According to PBEsol+D3(BJ), Ba4As2S in Fd-3m, No. 227 has a cell volume V (56 atoms) of 2266 Å³. At the r2SCANh level, KGaTe2 in Fdd2, No. 43 shows a volume of the unit cell of 1169 Å³ and a number of atoms in the cell of 32. According to DFT (PBE), AgAl4 in I4/mmm, No. 139 has a cell volume V (10 atoms) of 166.5 Å³ and a volume per atom of 16.65 Å³. At the DFT (PBEsol) level, Li2HCl in R-3m, No. 166 shows a cell volume (hexagonal axes) of 153.9 Å³ and a number of atoms in the cell of 12.